Calculated properties

intermetallic LiSr₄Ag₃ (Pmm2) / DFT-r2SCAN / principal EFG component Vzz at the Li site 0.08 ×10²¹ V/m² / quadrupole asymmetry parameter for lithium 0.94 / Li quadrupolar coupling constant CQ (absolute value) 0.078 MHz / highest NQR transition frequency for Li 0.044 MHz
intermetallic CaRh₆Bi₄ (P6̄m2) / DFT-r2SCAN / intensity reflection coefficient at 450 nm 49 % / intensity reflection coefficient at 550 nm 54 % / intensity reflection coefficient at 633 nm 53 % / intensity reflection coefficient at 650 nm 53 %
cesium rubidium chloride (Cs₃RbCl₄) (Cmmm) / r²SCAN+rVV10 / constant-volume specific heat (Cv, 298 K) 0.313 J/g·K
lanthanum manganese antimonide (La₂MnSb₄) (P4̄m2) / r²SCAN+SOC / lanthanum orbital moment m_orb for S ∥ a 0.000 μB
amorphous ZrO₂-HfO₂-BaO (25 mol% HfO₂ and 12 mol% BaO, balance ZrO₂) / r²SCAN+rVV10 (remark: a learned potential made the glass) / density 6.358 g/cm³ / elastic modulus (E) 114.673 GPa / average coordination number of the cations 6.576 / mean bond length 2.235 Å / formation energy -3.643 eV per atom
intermetallic Ti₄IrAg (P4/mmm), (001) face, outermost layer Ag, subsurface Ti and, on the other side, outermost layer Ti, subsurface Ti and Ir / DFT-r2SCAN / surface energy averaged over both terminations 1.47 J m-2 / directionally averaged mean tensile surface stress f 1.6 N/m
sodium gallium thorium chloride (NaGaThCl₆) (P4₂nm) / r²SCAN+rVV10 shifted to the HSE06 gap / E_onset (direct absorption, α = 1/μm) 4.67 eV / calculated onset–gap separation (E_onset − E_gap) 0.01 eV / E_onset (direct absorption, α = 10/μm) 4.76 eV / linear absorption coefficient (direct transitions, 589 nm) 0.00 per μm / ideal solar cell efficiency η (thickness L = 0.5 μm, direct absorption) 0.0 %
Ca6CuZn5 (Cmmm) / DFT-r2SCAN / resistivity × MFP, worst axis 15.3 ×10⁻¹⁶ Ω m²